First-principles data

Calculations on ordered NiS0.5Te0.5 in P-4m2, tetragonal with PBEsol+DMFT yield a largest lasting moment of a d shell in the paramagnet of 0.126 μB, a largest instantaneous moment of a d shell of 1.045 μB and a mass enhancement of the quasiparticles of 1.389.

With HSE06, we obtain for Cs4OBrI in I4mm, tetragonal a theoretical smallest direct gap of 1.892 eV.

With HSE06, we obtain for amorphous Si87Ta13 oxide (remark: a learned potential made the glass) a theoretical gap with tail states of 5.973 eV.

Calculations on ZnPtLa in P-62m, hexagonal with r2SCAN yield an interband ε2 (3 eV) of 8.1 and an interband ε2 (5 eV) of 8.2.

With SOGGA, we obtain for AuAgPt2 in P2/m, monoclinic (biaxially strained by +2% in the (001) plane) a lowest optical phonon at the zone centre (negative if imaginary) of 77.53 cm⁻¹.

Calculations on NbCo2Pt in Fm-3m with HSE06 yield a lowest optical phonon at the zone centre (negative if imaginary) of 150.4 cm⁻¹.

Calculations on IrZr6Ge2 in P-62m, hexagonal with r2SCAN yield a shear modulus of 56.2 GPa, a Young's modulus of 147 GPa, a Poisson ratio of 0.31, a density of 8.06 g/cm³, a hydrostatic bulk modulus of 128 GPa and a universal anisotropy index of 0.46.

Calculations on holes in AgTaF6 in R-3 with r²SCAN + SOC (remark: The holes are so heavy that they may hop rather than move in bands, which the calculation assumes) yield a highest power factor over relaxation time (300 K) of 18 ×10¹⁰ W/(m K² s), a highest power factor over relaxation time (600 K) of 15 ×10¹⁰ W/(m K² s) and a highest power factor over relaxation time (900 K) of 11 ×10¹⁰ W/(m K² s).

With r2SCAN, we obtain for Al5Pd4Ir in P4/mmm, tetragonal an interband ε2 (3 eV) of 8.5 and an interband ε2 (5 eV) of 5.8.

Calculations on AlAuY2 in Amm2, orthorhombic with r2SCAN (remark: metallic, and in good metals electrons carry most of the heat) yield a bulk over shear modulus of 2.19, a longitudinal sound speed of 4.22 km/s, a transverse sound speed of 2.25 km/s, a mean sound speed of 2.51 km/s, a Debye temperature of 258 K and a minimum lattice thermal conductivity of 0.58 W/(m K).

Calculations on La6PdCl11 in C2/m with r²SCAN+rVV10 shifted to the HSE06 gap yield a theoretical onset above band gap of 0.16 eV, an onset of direct absorption at 10 per μm of 1.07 eV, a direct absorption at 589 nm of 11 per μm and an efficiency of an ideal solar cell 0.5 μm thick by direct absorption of 8.1 %.

Calculations on PtCa2Si2 in P4/mbm, tetragonal with r2SCAN yield a theoretical band gap with spin-orbit coupling of 0.00 eV.